Calculated properties

1. ordered Mg₀.₈Zn₀.₂S in R3m, +1.5% axial strain in the [11-20] direction: HSE03 calculated VBM–CBM gap 3.6 eV
2. SrB₂C₂(001) in I4/mcm: r2SCAN (remark: may be polar) specific surface energy 1.7 J/m2
3. MoN (10−11)–Bi (0001) interface: r2SCAN+rVV10 work of separation (WoS) 1.25 J/m2, wetting angle θ 0 °, separation between the metal and substrate slabs 2.39 angstrom
4. BaPd(PO4)2 in C2/m: HSE06 calculated VBM–CBM gap 2.6 eV
5. NaAlTe₂ in I-42d: HSE06+D3 calculated E_g^dir 3.15 eV, calculated E_g (with SOC) 2.98 eV, D_calc 4.12 g/cm3, formation energy with respect to competing phases 49 meV/atom
6. TiV₂Ni in P4mm: r2SCAN Ti 3d orbital occupancy per atom 3.0, DOS-weighted average of E − E_F over occupied Ti 3d states -1.73 eV, V 3d orbital occupancy per atom 4.0, DOS-weighted average of E − E_F over occupied V 3d states -1.63 eV, Ni 3d orbital occupancy per atom 8.8, DOS-weighted average of E − E_F over occupied Ni 3d states -2.47 eV
7. Rb₄BiPu₃Se₈ in R-3m: r2SCAN+rVV10 average Bader charge of Rb 0.79 e, average Bader charge of Bi 1.20 e, average Bader charge of Pu 1.74 e, average Bader charge of Se -1.20 e
8. YAg (110)/Sr₂B₂O₅ (101) stack: r2SCAN+rVV10 shortest interfacial contact distance 2.28 angstrom, interface dipole (ID) 4.45 eV
9. BaTi6O12 in P-1: r2SCAN+U valence-band effective DOS at room temperature 4.8e+20 per cm³, ΔE to next VB (same spin) 0.00 eV, energy distance to the opposite-spin VBM 2.79 eV
10. NbGeC₂ in P3m1: SevenNet-l3i5 (machine-learned potential) elastic stiffness constant C44 48.59 GPa, ν_VRH 0.332, polycrystalline P-wave velocity 6.744 km/s, transverse sound velocity v_t of the polycrystalline aggregate 3.382 km/s, Debye temperature from elastic constants 475.4 K
11. R3m ZrCl2(0001) on Cmc21 Si2N2O(010): r2SCAN+rVV10 with HSE06 band edges valence band discontinuity ΔE_v (positive if higher in ZrCl₂) 3.37 eV, conduction band discontinuity ΔE_c (positive if higher in ZrCl₂) -1.92 eV
12. Mg2GaO2(BO3) in Pbam, at 300 K: r2SCAN third- to second-order force ratio F_3/F_2 in percent at classical thermal displacements 13, Γ_4ph as a percentage of Γ_total for heat-carrying phonons 5, percentage contribution of tunneling to thermal conductivity 7
13. NiAu₄Ag in P4/mmm: HSE06 average volume per atom 16 Å³ per atom
14. Rb₃Li₂VF₉ in C2/m: r2SCAN+U E_form -3.1 eV per atom
15. Bi₃FeO in Pm-3m: LDA (remark: not the ground state; without LO-TO splitting) highest phonon wavenumber at q = 0 (without LO–TO splitting) 247 cm-1
16. Rb3NiH5 in P4/mbm: HSE06 calculated E_g^dir 3.74 eV, calculated E_g (with SOC) 3.66 eV